Task: estimate the r²SCAN+rVV10 result for Sr4AsPBr2 (space group P2/m).
Answer: phonon free energy Fph(50 K) 22 meV per atom, phonon free energy Fph(100 K) 15 meV per atom, phonon free energy Fph(200 K) -11 meV per atom, phonon free energy Fph(298 K) -48 meV per atom, phonon free energy Fph(600 K) -208 meV per atom and phonon free energy Fph(1000 K) -479 meV per atom

Task: estimate the DFT-PBEsol result for Ta1 W3 (space group Pm-3n, No. 223).
Answer: V/N 16.4 Å^3/atom

Q: What does r²SCAN with the gap of HSE06, with independent particles give for PoO2 (space group Fm-3m)?
A: The film extinction coefficient at 193 nm is 1.76 and the real part of the film's complex refractive index at 193 nm is 2.87.

Q: What does PET-OMAD-S (machine-learned potential) give for Ba2 H2 Te1 (space group I4/mmm, No. 139)?
A: The G_VRH is 22.08 GPa, the VRH Young's modulus is 53.88 GPa, the elastic stiffness constant C11 is 98.71 GPa, the elastic stiffness constant C12 is -1.21 GPa, the elastic stiffness constant C13 is 8.10 GPa and the elastic stiffness constant C33 is 64.32 GPa.

Q: What does DFT (r2SCAN) give for Co1 Pt3 V2 (space group Cmmm, No. 65)?
A: The average partial charge on vanadium by Bader partitioning is 1.22 e, the average partial charge on cobalt by Bader partitioning is 0.30 e and the average partial charge on platinum by Bader partitioning is -0.91 e.

Task: estimate the DFT (r2SCAN) result for Si2 Y6 Zn1 (space group Immm, No. 71).
Answer: shear elastic modulus 42.7 GPa, modulus of elasticity in tension 104 GPa, Poisson's ratio σ 0.21, calculated density 4.67 g/cm^3, hydrostatic bulk modulus 60.4 GPa and universal anisotropy index (5G_V/GR + KV/KR − 6) 0.07

Task: estimate the r²SCAN+SOC result for Ba8As5F (space group I-4) (remark: The undoped crystal's own electrons and holes change the coefficient by 10 μV/K or more up to 10¹⁸ per cm³ at 900 K, and the second set's often at heavier doping and lower temperature too. Those values hang on the gap, and on giving electrons and holes the same relaxation time. r2SCAN usually makes a gap too narrow. HSE06 gives these bands a gap of 1.40 eV).
Answer: undoped Seebeck coefficient at 600 K in the density-of-states scattering model -762 uV/K and undoped Seebeck coefficient at 900 K in the density-of-states scattering model -552 uV/K

Task: estimate the DFT (r2SCAN) result for CsCl-type CoSi (under uniaxial strain of +0.5% in the [111] direction).
Answer: V/N 10.7 Å^3/atom